monoclinic P2 Se1 Te3 Y6 (C2/m, no. 12) was studied in r²SCAN+rVV10, where its elastic constant C11 equals 172 GPa, its elastic constant C12 equals 23.9 GPa, its elastic constant C13 equals 33.9 GPa, its elastic constant C22 equals 140 GPa, its elastic constant C23 equals 66.7 GPa and its elastic constant C33 equals 129 GPa.

tetragonal La1 Sb1 Sn2 (P4/mmm, no. 123) was studied in RPA@r²SCAN, where its formation energy from the elements equals -0.56 eV per atom.

hexagonal Mn1 Na6 S4 (P6_3mc, no. 186) was studied in r²SCAN and HSE06, where its elastic constant C11 equals 55.6 GPa, its elastic constant C12 equals 29.7 GPa, its elastic constant C13 equals 19.5 GPa, its elastic constant C33 equals 52.2 GPa and its elastic constant C44 equals 14.5 GPa.

Within r²SCAN, hexagonal Mn3Ge (P6_3/mmc, no. 194) (uniaxial strain ∥ [0001]: -2.25%) is found to have a V/N of 13.9 Å^3/atom.

a (0001)-oriented rhombohedral Re3 W1 Zr2 surface (R-3m, no. 166) was studied in r²SCAN, where its γ_surf equals 2.95 J/m2.

triclinic O2 Sr3 (P-1, no. 2) was studied in r²SCAN, where its density equals 4.00 g cm⁻³, its E_compound − E_competing phases equals 39 meV per atom, its E_coh per atom equals 4.55 eV per atom and its total density of states (TDOS) at EF equals 0.17 per eV per atom.

tetragonal Se1 Ta2 (P4/nmm, no. 129) was studied in r²SCAN+rVV10, where its energy barrier for interlayer sliding equals 7.87 meV Å⁻² and its energy barrier for interlayer sliding at the more resistant gap if two exist equals 7.87 meV Å⁻².

Within r²SCAN+rVV10, PaHBr2 (P63/mmc) is found to have an average volume of protactinium atoms by Bader partitioning of 20.4 Å3, an average volume of hydrogen atoms by Bader partitioning of 6.7 Å3 and an average volume of bromine atoms by Bader partitioning of 32.8 Å3.

Within PET-MAD-S 1.6+D3(BJ) (machine-learned potential), monoclinic Ca1 Mg1 Ra2 Se4 (P2/m, no. 10) is found to have a bulk modulus B0 of 46 GPa.

Within HSE06, trigonal Cl6 In1 Mg1 Tl1 (P312, no. 149) (remark: without LO-TO splitting) is found to have an ω_max(Γ) of 285 cm-1.

Within r²SCAN, tetragonal Br2 F1 H1 Ra2 (P4/nmm, no. 129) is found to have a density of 6.31 g cm⁻³, an E_compound − E_competing phases of 0 meV per atom and an E_coh per atom of 3.95 eV per atom.

Within r²SCAN, orthorhombic O6 Rb1 Sb1 W1 (Ima2, no. 46) (temperature: 300) is found to have a r2SCAN BTE lattice thermal conductivity along c at 300 K of 1.88 W/m·K.